Calculated properties

We ran PBEsol+DMFT at 600 K with a fixed double counting on CoGeO₄ (No. 65) (double counting: fixed, kelvin: 600) and found that its magnetic ions' share of the states at the poorer edge of the gap by DMFT, taken as 0 if there is no gap or a wide band sets it is 0.0 %. When NiPrBaO₄ (No. 65) (u: 7.0, j: 0.7, double counting: following, kelvin: 1200) is calculated with PBEsol+DMFT at 1200 K with U = 7 eV and J = 0.7 eV (remark: 4f levels left out), the magnetic ions' share of the states at the poorer edge of the gap by DMFT, taken as 0 if there is no gap or a wide band sets it is 30 %. When CuMnTi₂ (No. 129) is calculated with PBEsol+DMFT at 600 K with a fixed double counting, the magnetic ions' share of the states at the poorer edge of the gap by DMFT, taken as 0 if there is no gap or a wide band sets it is 0.0 % and the mean lasting moment of the Mn atoms by DMFT is 0.2 μB. We ran PBEsol+DMFT at 600 K on MnCuF₄ (No. 140) (double counting: following, kelvin: 600) and found that its magnetic ions' share of the states at the poorer edge of the gap by DMFT, taken as 0 if there is no gap or a wide band sets it is 86 %. When ScMnP (P-62m) (double counting: fixed, kelvin: 600) is calculated with PBEsol+DMFT at 600 K with a fixed double counting, the magnetic ions' share of the states at the poorer edge of the gap by DMFT, taken as 0 if there is no gap or a wide band sets it is 0.0 %. We ran PBEsol+DMFT at 600 K with U = 5.9 eV on MnTi2O4 (P41) (u: 5.9, double counting: following, kelvin: 600) and found that its magnetic ions' share of the states at the poorer edge of the gap by DMFT, taken as 0 if there is no gap or a wide band sets it is 0.0 %. When layered double perovskite Co₂LaBaO₆ (double counting: fixed, kelvin: 600) is calculated with PBEsol+DMFT at 600 K with a fixed double counting, the magnetic ions' share of the states at the poorer edge of the gap by DMFT, taken as 0 if there is no gap or a wide band sets it is 0.0 %. We ran PBEsol+DMFT at 600 K on CrLaBaO₄ (No. 36) (double counting: following, kelvin: 600) and found that its magnetic ions' share of the states at the poorer edge of the gap by DMFT, taken as 0 if there is no gap or a wide band sets it is 74 %.